First-principles data

We ran DFT-r2SCAN on FeScP (Pnma) and found that its volume of the conventional unit cell (Z = 4) is 173.2 Å³.
We ran PBE+D4 on In4P2AsSb (Pmm2) and found that its volume of the conventional unit cell (8 atoms) is 230.3 Å³ and its volume per atom is 28.79 Å³.
When hexagonal close-packed germanium is calculated with PET-OMat-S (machine-learned potential), the volume of the conventional unit cell is 38.75 Å³ and the number of atoms in the cell is 2.
We ran r2SCAN+rVV10 on LiAuCaGe2 (I-4m2) and found that its volume of the conventional unit cell is 190.4 Å³ and its number of formula units Z is 2.
We ran r2SCAN+D4 on ordered BaS0.25Se0.75 (R-3m) and found that its volume of the conventional unit cell (hexagonal axes) is 851.1 Å³ and its number of atoms in the cell is 24.
When half-Heusler CdLiP (F-43m) is calculated with optB88-vdW, the volume of the conventional unit cell (Z = 4) is 228.5 Å³.
When LiCaAlF6 (lithium calcium aluminum fluoride) (P-31c) is calculated with LAK, the volume of the conventional unit cell (18 atoms) is 207.4 Å³ and the volume per atom is 11.52 Å³.
We ran DFT-PBE on V6RuGe (Pm-3) and found that its volume of the conventional unit cell (Z = 1) is 108.8 Å³.
When Zn3CdS4 (R3m) is calculated with DFT-HSE06, the volume of the conventional unit cell (hexagonal axes) is 510.8 Å³ and the number of formula units Z is 3.
When Mg2PbZnTe4 (Pm) is calculated with DFT-HSE06, the volume of the conventional unit cell (Z = 1) is 273.9 Å³.
When PdBa2O2 (I4/mmm) is calculated with DFT-HSE06, the volume of the conventional unit cell is 202.4 Å³ and the number of atoms in the cell is 10.
When GaCd2CuS4 (I-42m) is calculated with DFT-HSE06, the volume of the conventional unit cell is 353.6 Å³, the number of formula units Z is 2 and the volume per atom is 22.10 Å³.